DFT results

Compound  Space group  Theory  Remark  Density of electronic states g(E) within roughly 0.2 eV on either side of the Fermi level [states/eV per atom]
tetragonal BaPtPb3  I4mm  DFT-LDA  doubtful  0.346
TiAu2Ga  P63/mmc  HSE06 hybrid DFT  -  0.475